| Formula | Space group | Case | Method | Remark | Result |
|---|---|---|---|---|---|
| V4CuAuC2 | P-6m2 | - | r²SCAN | - | CIELAB lightness 81; CIELAB a* 0.00; CIELAB b* (+ yellow, − blue) 6; chroma C* 6 |
| BaTeS2O8 | C2/m | - | r²SCAN | - | electron effective mass along b 0.60 m_e; electron effective mass at 9° from the normal to the bc plane 8.7 m_e; electron m* at 9° relative to the c axis 30 m_e |
| Y4S3O4 | Amm2 | - | r²SCAN | - | hole effective mass mh* harmonically averaged over directions 0.896 m_e |
| BiPaS4 | P2/m | - | r2SCAN+rVV10 | - | in-plane electron effective mass 1.8 m_e; electron density-of-states effective mass 6.1 m_e; effective density of states in the conduction band at room temperature 3.8e+20 cm⁻³; spacing of the two lowest CBs 0.08 eV; hole effective mass mp* 0.88 m_e; effective mass of holes within the layers 0.63 m_e |
| F as an interstitial at the interface of NiGe(101) on Ge(111) | - | 1.79×10¹⁴ per cm² | HSE | another sort of site lies lower; an idealized interface; the same calculation in r2SCAN failed its lab check | segregation energy from bulk Ge -1.75 eV; ΔE_seg (NiGe bulk → interface) -2.93 eV; solute partitioning energy from germanium into NiGe 1.18 eV |
| Cu2Au2Sn | P4/mbm | - | r²SCAN | - | unscreened plasma frequency 6.59 eV; r.m.s. Fermi speed 9.79 ×10⁵ m/s; ρ·λ 11.7 ×10⁻¹⁶ Ω m²; lowest Drude plasma frequency 6.42 eV; largest principal plasma frequency 6.67 eV; electrical resistivity times electron mean free path (ρ·λ) for transport along the best axis 11.5 ×10⁻¹⁶ Ω m² |
| La2YInO6 | P2_1/c | - | r²SCAN | - | average Bader charge of La 2.13 e; average Bader charge of Y 2.18 e; average Bader charge of In 1.94 e; average Bader charge of O -1.40 e |
| ScAuZn3 | Imm2 | - | r²SCAN | - | N_3d(EF) of Sc in states/(eV·Sc atom) 0.91; N_5d(EF) of Au in states/(eV·Au atom) 0.062; N_3d(EF) of Zn in states/(eV·Zn atom) 0.007 |
| elemental silicon | Ia-3 | uniaxially strained by +1.2% along [001] | GGA-PBEsol | - | ΔE vs. the undeformed cell 1.331 meV/atom; uniaxial normal stress (compression negative) 1.967 GPa |
| Sr3Rh2Sn4 | C2/m | 119Sn Mössbauer spectrum | r²SCAN | - | site-averaged isomer shift δIS (CaSnO3 or SnO2 reference) 2.00 mm/s |
| NaAcPo2 | R-3m | - | r2SCAN+rVV10 shifted to the HSE06 gap | - | long-wavelength refractive index 2.73; electronic contribution to the dielectric constant 7.43; index of refraction n for 589 nm light 3.24; zero-frequency electronic birefringence Δn(0) 0.113; birefringence Δn at 589 nm 0.193; threshold energy for direct absorption of 1 per micrometer 2.39 eV |
| CaB4S7 | Pmn21 | Li on Ca's site | DD-RSH-CAM | further charges may be stable | (0/1+) CTL above the VBM 0.23 eV; (0/1+) CTL below the CBM 3.95 eV; (1-/0) CTL above the VBM 0.64 eV; (1-/0) CTL below the CBM 3.54 eV |
| Cs3RbRu2O8 | P-3m1 | - | r²SCAN | - | calculated smallest direct gap 1.36 eV |
| Ag2CuZnF6 | P2_1/c | - | r2SCAN+U | - | total magnetic moment per atom 0.00 Bohr magnetons per atom |
| CaSb2Te4 | R-3m | electrons | HSE06+SOC | - | thermoelectric power at 600 K and a carrier density of 1e+18 cm⁻³ -405 uV/K; thermoelectric power at 600 K and a carrier density of 1e+19 cm⁻³ -226 uV/K; thermoelectric power at 600 K and a carrier density of 1e+20 cm⁻³ -101 uV/K |
| GdMo5O8 | P2_1/c | - | r2SCAN+U | - | maximum atomic magnetic moment μ_max 6.87 μB; saturation magnetization 0.00 T; min(E_non-FM) − EFM -269 meV per magnetic atom |
| LaY2Pd2AgIn3 | Amm2 | - | r²SCAN | - | unscreened plasma frequency 3.26 eV; r.m.s. Fermi speed 4.08 ×10⁵ m/s; ρ·λ 21.7 ×10⁻¹⁶ Ω m²; lowest Drude plasma frequency 2.40 eV; largest principal plasma frequency 4.45 eV; electrical resistivity times electron mean free path (ρ·λ) for transport along the best axis 12.2 ×10⁻¹⁶ Ω m² |
| CaMgPt2Ga | I-4m2 | - | r²SCAN | - | hyperbolic spectral bandwidth Δ(ħω) 0.00 eV; mean interband ε″ (800–2500 nm) 27 |
| NiPd7Pt4 | P-3m1 | - | r²SCAN | - | slope of ln(magnetic moment) vs. ln(volume) 3.75; bulk modulus B 208 GPa |
| Zr3Ni4Si4 | Immm | - | r²SCAN | - | σ_abs/V for a small spherical nanoparticle in water at λ = 400–700 nm 13 μm²/μm³; σ_abs/V for a small spherical nanoparticle in water at λ = 700–1350 nm 4.4 μm²/μm³ |
| Cu2Zr2O5 | P21 | no spin | r²SCAN | - | atomic volume 11.9 Å³ per atom |
| Cm4Po3S4 | C2/m | - | r2SCAN+rVV10 | - | shortest Cm–S bond length 2.74 angstrom; shortest Po–Po bond length 3.01 angstrom; shortest Cm–Po bond length 3.22 angstrom |
| ZnInON | Pmc2_1 | - | r2SCAN+SOC | The undoped crystal's own electrons and holes change the coefficient by 10 μV/K or more up to 10¹⁸ per cm³ at 300 K, up to 10¹⁹ at 600 K and up to 10²⁰ at 900 K, and the second set's often at heavier doping and lower temperature too. Those values, of which some even have their sign reversed, hang on the gap, and on giving electrons and holes the same relaxation time. r2SCAN usually makes a gap too narrow. HSE06 gives these bands a gap of 1.10 eV | thermoelectric power of the undoped crystal parallel to the a axis at room temperature -116 uV/K; thermoelectric power of the undoped crystal parallel to the a axis at 600 K -22 uV/K; thermoelectric power of the undoped crystal parallel to the a axis at 900 K 5 uV/K; intrinsic b-axis thermopower at room temperature -299 uV/K; intrinsic b-axis thermopower at 600 K -176 uV/K; intrinsic b-axis thermopower at 900 K -145 uV/K |
| SrAg2GeSe2S2 | C2 | - | r²SCAN | - | energy separation ΔE to the next valence band 1.70 eV |
| ZrNbVMn | P4/mmm | 1/1 SL | MACE-MPA-0 (machine-learned potential) | - | atomic volume 16.2 Å³ per atom |
| WIr2Al8 | Immm | - | r²SCAN | - | calculated band gap with SOC 0.00 eV |
| RbVP2S7 | C2 | - | r2SCAN+rVV10 | - | atomic volume 23.8 Å³ per atom |
| NiCo2SiO4 | Cm | - | r2SCAN+U | - | atomic volume 11.3 Å³ per atom |
| CaAg2O4 | Pbcm | - | r²SCAN | - | energy above the hull (EAH) 44 meV/atom; E_coh 3.81 eV/atom; crystallographic density Dx 5.83 g/cc |
| Cs2LiCrS4 | Fddd | - | HSE | - | calculated smallest direct gap 1.34 eV |
| Pd6In5 | Immm | - | r²SCAN | - | heat of formation -0.49 eV/atom |
| C24H24N6O8S2Zn | P-1 | - | r2SCAN+rVV10 | - | energy above the hull (EAH) 241 meV/atom; E_coh 4.90 eV/atom; crystallographic density Dx 1.86 g/cc |